Computed values

crystal & symmetry & functional & remark & total magnetic moment [μB per formula unit] \\
\hline
HfZr3O & P-1 & DFT (r2SCAN) & - & 0.00 \\
La2CrSi2 & C2/m & DFT (r2SCAN) & - & 0.00 \\
CaEuTe$_{2}$ & R$\bar{3}$m, rhombohedral & r2SCAN+rVV10 & - & 7.0 \\
Ba$_{2}$Ru$_{3}$Ge$_{3}$ & P6$_{3}$/mcm, hexagonal & r2SCAN+rVV10 & - & 0.00 \\
ZnAlAsSe & Pmn21 & DFT (r2SCAN) & - & 0.00 \\
BaMg2CdAl2Ge2O10F2 & C2 & hybrid DFT (HSE06) & - & 0.00 \\
ZrFeSi & Pnma, orthorhombic & DFT (r2SCAN) & - & 2.02 \\
Cu4GeO4 & P42/n & DFT (r2SCAN) & - & 0.00 \\
Mn3Si2F6 & R-3m & r2SCAN+U & - & 0.00 \\
BaNbS3 & P63/mmc & DFT (r2SCAN) & - & 0.00 \\
MnPt3O8 & R-3m & DFT (LDA) & not the ground state & 3.0 \\
RuCu3Ni2 & P3m1 & hybrid DFT (HSE06) & another spin order may be lower & 3.07 \\
Mn$_{4}$CrF$_{10}$ & R$\bar{3}$m, rhombohedral & r2SCAN+U & - & 0.00 \\
NaPtVF$_{6}$ & P4$_{2}$nm, tetragonal & DFT (r2SCAN) & another spin order may be lower & 1.97 \\
AuP2 & C2/c & DFT (r2SCAN) & - & 0.00 \\
Li2CoO3 & C2/m & r2SCAN+U & - & 0.00 \\
(C$_{2}$H$_{4}$O)(Br$_{2}$) & Cmcm, orthorhombic & r2SCAN+D4 & - & 0.00 \\
HMnO$_{2}$ & Pmn2$_{1}$, orthorhombic & HSE03 & not the ground state & 4.0 \\
Ti$_{3}$Ta$_{2}$Nb$_{3}$ & Immm, orthorhombic & DFT (r2SCAN) & - & 0.00 \\
CdNiO$_{2}$ & P3m1, trigonal & DFT (LDA) & another spin order may be lower & 1.87 \\
S$_{8}$I & P$\bar{1}$, triclinic & r2SCAN+rVV10 & - & 0.00 \\
CrTc3O6 & P1 & r2SCAN+U & - & 1.02 \\
CaMo5O8 & P21/c & hybrid DFT (HSE06) & - & 0.00 \\
Bi$_{2}$Sn$_{2}$S$_{5}$ & P$\bar{3}$m1, trigonal & HSE06+D3 & - & 0.00 \\